Simulation summary

HSE06 run on tetragonal GeO₂, Si–vacancy complex (Si(Ge)–Va(Ge)) (remark: the host may rearrange around Si_Ge–v_Ge(0); Si_Ge–v_Ge can rearrange into a lower defect) finished: net spin moment (charge 0) = 0 μB
HSE06 run on 4H-SiC, B–F complex (B(C)–F(C)) finished: net spin moment (charge +2) = 0 μB, net spin moment (charge 0) = 0 μB